DFT results

We ran PBEsol on Co6In2CN (Fm-3m) and found that its volume of the conventional unit cell is 435.7 Å³ and its number of atoms in the cell is 40. When Nb2SnO6 (C2/c, monoclinic) is calculated with PBEsol, the volume of the conventional unit cell (Z = 4) is 463.8 Å³ and the volume per atom is 12.88 Å³. When Fe2Pb3O8 (C2, monoclinic) is calculated with PBE+U, the volume of the conventional unit cell is 414.2 Å³ and the number of atoms in the cell is 26. When MnZnTi2O6 (R3, rhombohedral) is calculated with PET-OMat-S (machine-learned potential), the volume of the conventional unit cell (hexagonal axes, Z = 3) is 329.5 Å³. We ran LDA on Ag2TeBr6 (R-3, rhombohedral) and found that its volume of the conventional unit cell (hexagonal axes, Z = 3) is 731.7 Å³. We ran r2SCAN on Cs3SrHg2F9 (P-3m1, trigonal) and found that its volume of the conventional unit cell is 300.6 Å³ and its number of atoms in the cell is 15. When NaAlSiO4 (I-4, tetragonal) is calculated with PBEsol, the volume of the conventional unit cell (Z = 2) is 186.8 Å³ and the volume per atom is 13.34 Å³. When Ga3AlP2As2 (P3m1) is calculated with PBEsol, the volume of the conventional unit cell (8 atoms) is 171.3 Å³. When MgTiO3 (P-1, triclinic) is calculated with rigid-ion Morse (force field), the volume of the conventional unit cell (10 atoms) is 144.4 Å³. We ran MACE-MPA-0 (machine-learned potential) on MgSnCS (R3m) and found that its volume of the conventional unit cell (hexagonal axes, 12 atoms) is 250.2 Å³ and its volume per atom is 20.85 Å³. We ran PET-OMAD-S (machine-learned potential) on Hf2W5N7 (C2/m) and found that its volume of the conventional unit cell (28 atoms) is 293.4 Å³. We ran r2SCAN+rVV10 on Na2CdTe2 (Ibam) and found that its volume of the conventional unit cell is 613.4 Å³ and its number of atoms in the cell is 20. When Cu5InTe4 (P-42m, tetragonal) is calculated with r2SCAN+rVV10, the volume of the conventional unit cell is 234.8 Å³ and the number of atoms in the cell is 10. We ran r2SCAN on Ni7Rh8Al (P-42m, tetragonal) and found that its volume of the conventional unit cell (16 atoms) is 200.0 Å³ and its volume per atom is 12.50 Å³. When BaSrHf2O6 (Amm2, orthorhombic) is calculated with LDA, the volume of the conventional unit cell is 273.6 Å³ and the number of formula units Z is 2. We ran r2SCAN on Ga5Al3P5As3 (P3m1, trigonal) and found that its volume of the conventional unit cell is 340.1 Å³, its number of atoms in the cell is 16 and its volume per atom is 21.26 Å³. We ran BLYP on LaYO3 (P3m1, trigonal) and found that its volume of the conventional unit cell is 79.08 Å³ and its number of atoms in the cell is 5. When HfTiSi2 (Pmc21, orthorhombic) is calculated with PBEsol, the volume of the conventional unit cell is 125.6 Å³ and the number of formula units Z is 2. When Cs2LiCrF6 (P-3m1, trigonal) is calculated with SevenNet-l3i5 (machine-learned potential), the volume of the conventional unit cell is 181.7 Å³ and the number of formula units Z is 1. When Nb2Ge3 (I4/mmm, tetragonal) is calculated with PBEsol, the volume of the conventional unit cell (Z = 2) is 160.9 Å³ and the volume per atom is 16.09 Å³. We ran PBEsol on sphalerite-type CdSe and found that its volume of the conventional unit cell (Z = 4) is 225.0 Å³. When Na16WMo7O32 (P-43m, cubic) is calculated with r2SCAN, the volume of the conventional unit cell (56 atoms) is 745.9 Å³. We ran LDA on GeSi4C5 (R3m) and found that its volume of the conventional unit cell (hexagonal axes) is 315.1 Å³ and its number of formula units Z is 3. We ran PET-OMat-S (machine-learned potential) on Y2Co3NiSi4 (C222, orthorhombic) and found that its volume of the conventional unit cell is 294.4 Å³, its number of atoms in the cell is 20 and its volume per atom is 14.72 Å³. When NaYS2 (R-3m, rhombohedral) is calculated with PBEsol, the volume of the conventional unit cell (hexagonal axes, 12 atoms) is 265.0 Å³ and the volume per atom is 22.08 Å³. We ran r2SCAN on In2Ga3Al3Sb8 (P3m1, trigonal) and found that its volume of the conventional unit cell is 490.7 Å³ and its number of atoms in the cell is 16. When TaNb2Co2Al7 (Cm, monoclinic) is calculated with vdW-DF3-opt1, the volume of the conventional unit cell is 355.1 Å³ and the number of atoms in the cell is 24. We ran optB88-vdW on BaPCl (I4mm, tetragonal) and found that its volume of the conventional unit cell (Z = 2) is 192.5 Å³. When Na3Pb2Cl7 (C2/m, monoclinic) is calculated with r2SCAN+rVV10, the volume of the conventional unit cell (Z = 2) is 585.6 Å³. We ran r2SCAN on SrPt2Ga2 (I4/mmm, tetragonal) and found that its volume of the conventional unit cell (Z = 2) is 194.7 Å³ and its volume per atom is 19.47 Å³. When LaSc2O4 (Cmcm) is calculated with r2SCAN, the volume of the conventional unit cell is 356.4 Å³ and the number of formula units Z is 4. We ran PBEsol on ZrTi3Ge2 (I4mm, tetragonal) and found that its volume of the conventional unit cell is 200.6 Å³ and its number of atoms in the cell is 12.